r²SCAN predicts that NiPtCu (space group P4/nmm) has an imaginary part of the dielectric constant due to interband transitions at 3 eV of 11 and an imaginary part of the dielectric constant due to interband transitions at 5 eV of 5.4.

revM06 gives Mg$_2$Cd$_2$S$_3$Se (space group Cm) a calculated energy gap of 4.4 eV.

PBEsol predicts that K$_2$InTlI$_6$ (space group R3) has a K$_0$ of 13 GPa.

r²SCAN gives barium zinc fluoride (space group Cmc2$_1$) a Froehlich coupling parameter of the electron polaron of 4.76, an electron-polaron binding energy E$_b$ of 192 meV, an electron effective mass including polaronic renormalisation of 1.8 m0 and an effective longitudinal optical phonon frequency of 38 meV.

r²SCAN+U shifted to the HSE06 gap predicts that MnRh2O4 (space group Fd-3m) has an α at 589 nm (direct transitions only) of 0.00 per μm and an ideal solar cell efficiency η (thickness L = 0.5 μm, direct absorption) of 7.7 %.

HSE06 with spin–orbit coupling predicts that electrons in NaCa2IO6 (space group P21/c) has an absolute Seebeck coefficient S(T = 300 K) at doping level N = 1e+18 cm⁻³ of -440 μV K⁻¹, an absolute Seebeck coefficient S(T = 300 K) at doping level N = 1e+19 cm⁻³ of -246 μV K⁻¹, an absolute Seebeck coefficient S(T = 300 K) at doping level N = 1e+20 cm⁻³ of -89 μV K⁻¹ and an absolute Seebeck coefficient S(T = 300 K) at doping level N = 1e+21 cm⁻³ of -21 μV K⁻¹.

HSE06 predicts that a random alloy of ScNb0.1Ta0.9O4 (space group P2/c) has a calculated energy gap of 5.5 eV.

HSE06 gives He$_{\mathrm{i}}$ diffusion in hafnium oxide (monoclinic, q=0) (remark: this method missed its lab check) a barrier height for (1 0 0) in-plane migration of 1.71 eV.

r²SCAN gives SrZnOsO$_5$ (space group P$\bar{1}$) a net magnetization of 0.040 T and a spin polarization at E$_F$ of -30 %.

r²SCAN+U predicts that CoMnV$_4$O$_{12}$ (space group P1) has a phonon free energy at 50 K of 73 meV/atom, a phonon free energy at 100 K of 71 meV/atom, a phonon free energy at 200 K of 61 meV/atom, a phonon free energy at 298 K of 44 meV/atom, a phonon free energy at 600 K of -44 meV/atom and a phonon free energy at 1000 K of -214 meV/atom.

PBEsol+SOC gives PuO (space group R$\bar{3}$m) a total magnetic moment per atom of 0.0 μB per atom.

r²SCAN predicts that Ca$_2$Pd$_3$O$_8$ (space group R$\bar{3}$m) has a V$_{zz}$ at the Ca nucleus of -3.70 ×10²¹ V/m², an asymmetry parameter η of the Ca EFG tensor of 0.00, a Ca quadrupolar coupling constant C$_Q$ (absolute value) of 3.65 MHz and a highest ν$_{NQR}$(Ca) of 0.783 MHz.

MACE-MPA-0 (machine-learned potential) predicts that ZnTeO$_4$ (space group P2/c) has a lowest zone-center optical phonon frequency (negative if imaginary) of 86.93 cm⁻¹.

HSE06 gives SrCa3Se4 (space group P4/mmm) a calculated energy gap of 3.0 eV.

GAM gives K3Ag3P2 (space group R-3m) a mean clamped-ion dielectric constant of 6.541 and a polarization-averaged long-wavelength refractive index of 2.558.

r²SCAN predicts that Pd$_6$AuBi$_2$ (space group C2/m) has a 4d orbital population per Pd atom (occupied states) of 9.4, an E$_F$-referenced center of mass of the occupied Pd 4d partial DOS of -2.57 eV, a 5d orbital population per Au atom (occupied states) of 9.7, an E$_F$-referenced center of mass of the occupied Au 5d partial DOS of -4.30 eV, a 6s orbital population per Bi atom (occupied states) of 1.8 and an E$_F$-referenced center of mass of the occupied Bi 6s partial DOS of -11.14 eV.

r²SCAN+rVV10 gives Tl$_3$Cd$_2$Cl$_7$ (space group Pbam) a 6s orbital population per Tl atom (occupied states) of 2.0, a centroid of the occupied Tl 6s PDOS (E$_{VBM}$ = 0) of -3.07 eV, a 6p orbital population per Tl atom (occupied states) of 0.8, a 4d orbital population per Cd atom (occupied states) of 10, a centroid of the occupied Cd 4d PDOS (E$_{VBM}$ = 0) of -7.63 eV and a 3p orbital population per Cl atom (occupied states) of 5.5.

r²SCAN gives Mg$_2$Zn$_{11}$ (space group Pm$\bar{3}$) a real part of the dielectric function at 633 nm of -16 and an imaginary part of the dielectric function at 633 nm of 55.

PBEsol+D3(BJ) predicts that wurtzite beryllium oxide (shear strain of +2.25% between the [1$\bar{1}$00] and [11$\bar{2}$0] directions) has a lowest zone-center optical phonon frequency (negative if imaginary) of 321.2 cm⁻¹, a mean clamped-ion dielectric constant of 3.126 and a polarization-averaged long-wavelength refractive index of 1.768. Experimentally, unstrained BeO (P63mc) has an electronic permittivity of 2.95 (square of refractive index). Experimentally, unstrained BeO (bromellite (wurtzite type), P63mc) has a refractive index of 1.719 (at 589 nm).

r²SCAN gives CaHf4N5 (space group R-3m) a real part of the dielectric function at 633 nm of -10 and an imaginary part of the dielectric function at 633 nm of 1.8.

MACE-MPA-0 (machine-learned potential) gives Mg$_3$HfTi$_2$Ag$_6$ (space group Cmmm) a K$_0$ of 81 GPa.

r²SCAN+rVV10 predicts that aluminum monoselenide (space group C2/m) has an avg. Bader vol. (Al) of 8.9 Å3 and an avg. Bader vol. (Se) of 38.6 Å3.

r²SCAN predicts that the (10$\bar{1}$1) surface of SrMg$_2$Bi$_2$ (space group P$\bar{3}$m1) has a surface ionization energy of 3.9 eV.

r²SCAN predicts that the (001) surface of ThCr2Si2-type LaCo$_2$P$_2$ (half a layer of La termination above P) has a work function Φ of 1.8 eV.

r²SCAN gives a-W$_{56}$Si$_5$N$_{39}$ (at.%) (remark: a learned potential made the glass; this method failed its lab check) a total thermal conductivity (T = 100 K) of 1.21 W/(m K), a total thermal conductivity (T = 150 K) of 1.69 W/(m K), a total thermal conductivity (T = 200 K) of 2.14 W/(m K), a total thermal conductivity (T = 250 K) of 2.60 W/(m K), a total thermal conductivity (T = 400 K) of 3.98 W/(m K) and a total thermal conductivity (T = 500 K) of 4.93 W/(m K).

PBEsol gives Mg$_3$HgSe$_4$ (space group Pmm2) (in the unit cell of Cd$_3$HgSe$_4$) an average electron effective mass of 0.14 m0.

r²SCAN gives CaIr$_2$Ga$_2$ (space group I4/mmm) an imaginary part of the dielectric constant due to interband transitions at 3 eV of 13 and an imaginary part of the dielectric constant due to interband transitions at 5 eV of 5.0.

r²SCAN+rVV10 predicts that Pnma CaSnO$_3$(001) on a P6$_3$/m Si$_3$N$_4$(10$\bar{1}$0) substrate has an interfacial work of separation of 1.99 J m⁻², a shortest interatomic distance across the interface of 1.66 Å and an interfacial dipole energy of -1.98 eV.

r²SCAN predicts that W$_3$Pt$_{11}$ (space group Amm2) has an imaginary part of the dielectric constant due to interband transitions at 3 eV of 27 and an imaginary part of the dielectric constant due to interband transitions at 5 eV of 8.8.

LAK predicts that Th3Si2 (space group P4/mbm) has a formation energy from the elements of -0.7 eV/atom. Measurements on Th3Si2 (P4/mbm) find a formation enthalpy of -279.6 kJ/mol, or -0.5796 eV/atom (298 K).

r²SCAN+rVV10 gives BiSbTe$_3$ (space group R3m) (T/K = 300) a κ$_{ph}$ of 1.4 W/(m K), a lattice thermal conductivity κ$_{pure}$ of isotopically pure material of 1.4 W/(m K), a κ$_L$ at 100 nm grain size of 1.1 W/(m K), a phonon thermal diffusivity D$_{ph}$ of 1.2 mm²/s, a volumetric heat capacity at constant volume of 1.20 MJ/(m³ K) and an anharmonic linewidth/frequency (heat-capacity-weighted, %) of 2.8. When BiSbTe3 (R-3m) is measured, the thermal conductivity is 1 W/(m K) (lattice part, p-type).

r²SCAN+rVV10 predicts that Fm-3m VN(100) on P63/mmc SrIn2P2(0001) has a shortest interatomic distance across the interface of 2.36 Å and an interfacial dipole energy of -0.823 eV.